Simulation summary

Compound; Symmetry; Case; Method; Remark; Result
CsS3; P-1; -; r²SCAN with spin–orbit coupling; -; undoped Seebeck coefficient α at 900 K (scattering rate ∝ DOS) -332 μV K⁻¹
Sc₂RuPt; P4/mmm; -; r2SCAN meta-GGA; -; "R(450 nm) 39 %; R(550 nm) 42 %; R(633 nm) 54 %; R(650 nm) 56 %"
MgVGe; P4/nmm; -; DFT-LDA; -; mean atomic volume 15.9 Å³ per atom
Mg₃Pd₁₂Al; P4/mmm; -; r2SCAN meta-GGA; -; "free-carrier plasma energy without interband screening 4.80 eV; minimum unscreened plasma energy over polarizations 4.63 eV; plasmonic quality factor −ε_1/ε_2 at 633 nm 0.28; solar-weighted absorptance of an optically thick sample 33 %; visible transmittance T_vis at a film thickness of 10 nm 24 %; hyperbolic bandwidth 0.00 eV"
Ca₃Cr₃N₅; P1̄; at 300 K; r2SCAN meta-GGA; -; "force from third-order IFCs as % of that from second-order IFCs at classical thermal displacements 18; four-phonon share of heat-carrying phonon scattering in per cent 8; wave-like tunneling share of κ_L in percent 18"
Mg₄IrPtIn₂; P6̄m2; (112̄0) surface plane, 11.5 Å film; GGA-PBEsol; -; electronic DOS in a window of about ±0.2 eV centered on the Fermi energy 0.558 states/eV per atom
LaYSc₃; C2/m; -; r2SCAN meta-GGA; -; "number of electrons in occupied 3d states per Sc atom 1.7; Sc 3d-band center vs. E_F (occupied states) -0.86 eV"
TlInAl2Po4; I422; -; HSE06 hybrid DFT; -; calculated VBM–CBM gap 0.28 eV
TiN(100) [Fm3̄m]/KZnF₃(100) [Pm3̄m] interface; -; -; r²SCAN+rVV10 with HSE06 band edges; this method failed a lab check: a barrier's change between two metals on one substrate; "n-type Schottky barrier height 0.564 eV; p-type Schottky barrier height 5.81 eV"
Mg2Cd3Se5; I-4m2; Cd vacancy, site 4e at 0 0 0.2; r²SCAN+rVV10 with HSE06 band edges; -; "ε(-1/-2) − E_v 1.29 eV; E_c − ε(-1/-2) 0.96 eV"
Sr₂ZnN₂(001) [I4/mmm]/BaO₂(001) [I4/mmm] interface; -; -; r²SCAN+rVV10 with HSE06 band edges; -; "valence band discontinuity ΔE_v (positive if higher in Sr₂ZnN₂) 2.45 eV; conduction band discontinuity ΔE_c (positive if higher in Sr₂ZnN₂) 0.22 eV"
BaAgTeF; P4/nmm; (101) surface plane, Te-terminated, with AgF beneath; r²SCAN+rVV10; -; "occupied surface-state energy relative to the VBM 0.48 eV; scalar surface stress ½ Tr f (positive if tensile) 0.3 N/m"
Au₃Zn [R1]; -; -; r2SCAN meta-GGA; metallic, and in good metals electrons carry most of the heat; "ratio of bulk modulus to shear modulus 4.58; speed of longitudinal sound waves 3.37 km/s; transverse wave speed c_T 1.39 km/s; Debye-averaged speed of sound 1.57 km/s; Debye temperature 183 K; minimum lattice thermal conductivity 0.52 W m-1 K-1"
C₈H₈O₄Zn; P1̄; holes in the valence band; HSE06 with spin–orbit coupling; The holes are so heavy that they may hop rather than move in bands, which the calculation assumes; "S (600 K, doping 1e+18 cm⁻³) 748 μV K⁻¹; S (600 K, doping 1e+19 cm⁻³) 549 μV K⁻¹; S (600 K, doping 1e+20 cm⁻³) 350 μV K⁻¹; S (600 K, doping 1e+21 cm⁻³) 142 μV K⁻¹"
Ca₃Ag₃Al; C2/m; (100) surface plane, Ca-terminated, with Ag beneath; r2SCAN meta-GGA; -; E_vac − E_F 2.88 eV
BiGaF₆; R3̄; -0.5% biaxial strain in the (11-20) plane; GGA-PBEsol; -; lowest zone-centre optic mode frequency (negative when imaginary) 103.5 cm^-1
GaSb/In₀.₁₂₅Ga₀.₈₇₅Sb heterojunction grown on AlAs₀.₃₇₅Sb₀.₆₂₅(001); -; -; HSE06 with spin–orbit coupling; -; "conduction band discontinuity ΔE_c (positive if higher in In₀.₁₂₅Ga₀.₈₇₅Sb) -0.110 eV; valence band discontinuity ΔE_v (positive if higher in GaSb) -0.0485 eV; calculated energy gap of GaSb 0.690 eV; calculated energy gap of In₀.₁₂₅Ga₀.₈₇₅Sb 0.531 eV"
iron(II) bromide; Ibam; -; HSE06 hybrid DFT; -; calculated E_g^dir 3.63 eV
stannite copper cadmium germanium sulfide; -; -; r2SCAN meta-GGA; -; "dimensionless Fröhlich coupling strength for electrons 0.250; polaronic binding energy of a conduction electron 7.9 meV; m*_pol (electron) 0.15 m0; α_h 0.604; binding energy of the hole polaron 19 meV; mean polar LO phonon energy 31 meV"
IrPTe; P2₁3; -; r2SCAN meta-GGA; -; mean polar LO phonon energy 34 meV
MnPd₆Sb; P4/mmm; -; r2SCAN meta-GGA; -; "Mn-3d N(E_F) per eV per Mn atom 0.13; Pd-4d N(E_F) per eV per Pd atom 0.47; Sb-5s N(E_F) per eV per Sb atom 0.026; Sb-5p N(E_F) per eV per Sb atom 0.26"
RbTaP2O8; C2/m; +1% uniaxial strain along [001]; EV93; doubtful; electron band mass 1.16 m0
Ta₀.₇₅Hf₀.₂₅Al₃; I4/mmm; randomly mixed alloy; r2SCAN meta-GGA; -; "E_mix 3.6 meV atom⁻¹; alloy interaction parameter 0.077 eV per shared site; density ρ 6.79 g/cm3; (V − V_Vegard)/V_Vegard -0.1 %"
TlSn₂VF₈; P1̄; -; HSE06 hybrid DFT; -; "calculated E_g^dir 3.29 eV; calculated E_g (with SOC) 3.19 eV"